Simulation summary

Crystal, Symmetry, Theory, Result
Nb5Si3, "I4/mcm, tetragonal", r2SCAN meta-GGA, mean force-constant self-term for Nb 224 N/m; mean force-constant self-term for Si 220 N/m
Al2(HPO3)3, "P63/m, hexagonal", r2SCAN meta-GGA, mean force-constant self-term for Al 329 N/m; mean force-constant self-term for H 163 N/m; mean force-constant self-term for P 1025 N/m; mean force-constant self-term for O 394 N/m